Simulation summary

YRh₂CuB (P4/mmm)
functional: DFT (r2SCAN)
shear modulus: 41.4 GPa
Young's modulus: 115 GPa
Poisson ratio: 0.39
density: 8.52 g/cm³
hydrostatic bulk modulus: 172 GPa
universal anisotropy index: 11

Sr₂TeBrCl (C2/m)
functional: r2SCAN+rVV10
energy of formation: -2.32 eV per atom

KEuHgBi (F4̄3m)
functional: r2SCAN+rVV10
energy above hull: 21 meV/atom
cohesive energy: 2.33 eV/atom
density: 7.76 g/cm³
formation energy with spin-orbit coupling: -0.679 eV/atom

CaGe2 on AlN(0001)
functional: r2SCAN with HSE06 band edges
remark: this method failed its lab check
electron barrier: 2.02 eV
hole barrier: 3.58 eV

Zn₂GaPN₄ (I4̄)
functional: hybrid DFT (HSE06)
volume: 10.6 Å³ per atom

RaCaMgAs₂ (Cmc2₁)
functional: r2SCAN+rVV10
theoretical band gap: 1.00 eV

Sr4GeSi (R-3m)
functional: DFT (r2SCAN)
shear modulus: 19.5 GPa
Young's modulus: 48.2 GPa
Poisson ratio: 0.24
density: 3.36 g/cm³
hydrostatic bulk modulus: 30.5 GPa
universal anisotropy index: 0.57

GaS (P6̄m2)
functional: r2SCAN+rVV10
remark: without LO-TO splitting
top optical phonon: 366 cm⁻¹
measured: GaS (β, P63/mmc): highest zone-centre phonon 360.7 cm⁻¹ (293 K, A1g, Raman-active modes, Raman scattering)